Simulation summary

Within DFT (r2SCAN), TaP [P-6m2] is found to have a unit cell volume of 31.61 Å³ and a number of atoms in the cell of 2.

Within DFT (r2SCAN), Ba₃TaNbCrO₉ [P3m1, No. 156] is found to have a cell volume of 199.5 Å³ and a number of formula units Z of 1.

SrCaTl6 [P4/mmm] was studied in DFT (r2SCAN), where its unit cell volume equals 233.0 Å³ and its number of formula units Z equals 1.

TaNbO₅ [Cm, No. 8] was studied in PBEsol+U, where its volume of the unit cell equals 193.7 Å³ and its number of formula units Z equals 2.